First-principles data

With DFT (r2SCAN), we obtain for In2GaAl3P6 [P3m1] a cell volume V of 265.9 Å³ and a number of formula units Z of 1.
Calculations on Sn2Si3Ge3 [Pm] with DFT (r2SCAN) yield a unit-cell volume of 197.0 Å³, a number of formula units Z of 1 and a volume per atom of 24.62 Å³.
With optB86b-vdW, we obtain for LiAuI4 [P21/c] a unit cell volume of 394.3 Å³, a number of formula units Z of 2 and a volume per atom of 32.86 Å³.
Calculations on InGaP2 [P3m1] with DFT (PBEsol) yield a cell volume of 90.73 Å³, a number of atoms in the cell of 4 and a volume per atom of 22.68 Å³.
Calculations on CoAl3 [Cmcm] with DFT (r2SCAN) yield a unit cell volume of 218.1 Å³ and a number of formula units Z of 4.
Calculations on CdMgTe₂ [P4/mmm] with DFT (PBEsol) yield a cell volume V of 106.3 Å³, a number of formula units Z of 1 and a volume per atom of 26.57 Å³.
Calculations on BFe₃ [Pnma] with PET-OMat-S (machine-learned potential) yield a unit cell volume (Z = 4) of 156.1 Å³.
Calculations on CdMg₄S₆Zn [P2/m] with DFT (r2SCAN) yield a unit cell volume of 214.6 Å³ and a number of atoms in the cell of 12.
Calculations on Mo₄S₃Se₄Te [Cm] with GFN1-xTB (tight binding) (remark: doubtful: it relaxed to a cell whose proportions differ from the given one's by over 8%) yield a unit cell volume of 461.8 Å³ and a number of formula units Z of 2.
With DFT (PBE), we obtain for BaCu₉MnP₄ [C2/m] a unit cell volume of 882.0 Å³ and a number of atoms in the cell of 60.
With PW91, we obtain for AuCu3Sn4 [C2/m] a unit cell volume (Z = 2) of 326.6 Å³ and a volume per atom of 20.41 Å³.
With PET-OMat-S (machine-learned potential), we obtain for K₅P₂Rb [P3m1] a unit cell volume of 297.6 Å³, a number of atoms in the cell of 8 and a volume per atom of 37.20 Å³.
With DFT (PBE), we obtain for AlGaSb₂ [P3m1] a conventional cell volume (4 atoms) of 120.5 Å³ and a volume per atom of 30.12 Å³.
With r2SCAN+U, we obtain for KBaUCl6 [P-31c] a volume of the unit cell of 647.3 Å³ and a number of formula units Z of 2.
Calculations on SiZr₂ [I4/mcm] with DFT (r2SCAN) yield a unit-cell volume of 232.8 Å³ and a number of formula units Z of 4.
Calculations on Ge₅Ti₆ [Ibam] with DFT (r2SCAN) yield a volume of the unit cell (Z = 4) of 698.3 Å³ and a volume per atom of 15.87 Å³.
Calculations on N₄Nb₃Ta [Pmm2] with MACE-MPA-0 (machine-learned potential) yield a conventional cell volume of 87.35 Å³, a number of atoms in the cell of 8 and a volume per atom of 10.92 Å³.
Calculations on Cr₃Si [Fm-3m] with MACE-MPA-0 (machine-learned potential) yield a unit-cell volume of 181.7 Å³ and a number of formula units Z of 4.
With r2SCAN+rVV10, we obtain for BrI₃Zr₂ [Cm] a volume of the conventional unit cell (12 atoms) of 368.5 Å³.
Calculations on RbBePO4 [Pna21] with DFT (r2SCAN) yield a unit cell volume of 371.3 Å³, a number of atoms in the cell of 28 and a volume per atom of 13.26 Å³.
With DFT (r2SCAN), we obtain for Ca₂CdPd₂ [Immm] a unit cell volume of 226.4 Å³ and a number of atoms in the cell of 10.
Calculations on Cu₃O₂Rb [P-3m1] with DFT (r2SCAN) yield a unit cell volume of 116.7 Å³ and a number of formula units Z of 1.
Calculations on Si2SnGe [P-4m2] with GFN1-xTB (tight binding) yield a unit-cell volume of 99.78 Å³, a number of atoms in the cell of 4 and a volume per atom of 24.94 Å³.
With SevenNet-0 (machine-learned potential), we obtain for C₄CrMo₂Nb₂V₃ [I4mm] a volume of the conventional unit cell (Z = 2) of 278.6 Å³ and a volume per atom of 11.61 Å³.
With PET-MAD-S 1.6 (machine-learned potential), we obtain for BP₃Ta₈ [P422] a cell volume V (12 atoms) of 177.6 Å³.
With DFT (r2SCAN), we obtain for Al₃GaO₆ [R32] a unit-cell volume (hexagonal axes) of 526.8 Å³ and a number of formula units Z of 6.
With DFT (r2SCAN), we obtain for Ge₂IrPt [Pmc2₁] a unit cell volume (Z = 2) of 127.6 Å³.
Calculations on Ge₂La₃Pt₂ [Immm] with DFT (PBEsol) yield a cell volume V (Z = 2) of 343.4 Å³.
Calculations on BiClTe [P6₃mc] with rev-vdW-DF2 yield a cell volume of 198.6 Å³, a number of atoms in the cell of 6 and a volume per atom of 33.10 Å³.
With SevenNet-0 (machine-learned potential), we obtain for Au₃Pd₂ [Immm] a unit-cell volume (Z = 2) of 170.6 Å³.
Calculations on NaPt₂S₃ [R-3m] with DFT (PBEsol) yield a cell volume V (hexagonal axes) of 731.3 Å³ and a number of formula units Z of 6.
Calculations on CdSe [Fm-3m] with DFT (PBE) yield a volume of the unit cell (8 atoms) of 189.4 Å³.